Computed values

Hf2Co3Ga (P63/mmc) was studied in r2SCAN+SOC, where its μ_orb of Co (spins ∥ c) equals 0.064 μ_B, its orbital magnetic moment of hafnium with spins along the a axis equals -0.007 μ_B and its orbital magnetic moment of cobalt with spins along the a axis equals 0.095 μ_B.